{"formula": "Sc4GaGeO", "sg": "Cmcm", "xc": "r2SCAN meta-GGA", "site moments (Ge) [μB]": -0.03}
{"formula": "rhombohedral CeAg3F8", "sg": "R-3m, rhombohedral", "xc": "r2SCAN meta-GGA", "site moments (Ag) [μB]": 0.24}
{"formula": "monoclinic Ti3Cu2Zn", "sg": "P2/m, monoclinic", "xc": "r2SCAN meta-GGA", "site moments (Cu) [μB]": 0.07}
{"formula": "tetragonal MnPt9Sn2", "sg": "P4/mmm, tetragonal", "xc": "r2SCAN meta-GGA", "site moments (Mn) [μB]": 4.16}